Within DFT-r2SCAN, tetragonal PtRa$_{2}$O$_{2}$ [No. 139] (remark: with spin-orbit coupling) is found to have an energy above the lowest-energy combination of other phases of 41 meV atom⁻¹.
Within r2SCAN+rVV10, Sn3Te2Se [Pnma] is found to have an energy above the lowest-energy combination of other phases of 19 meV atom⁻¹.
Within DFT-r2SCAN, Y3V4Ni2 [Fddd] is found to have an energy above the lowest-energy combination of other phases of 225 meV atom⁻¹ and a DOS(E$_{F}$) of 0.98 per eV per atom.
Within r2SCAN+rVV10, monoclinic GdAs$_{31}$Te$_{16}$Se$_{32}$ [No. 8] is found to have an energy above the lowest-energy combination of other phases of 9 meV atom⁻¹.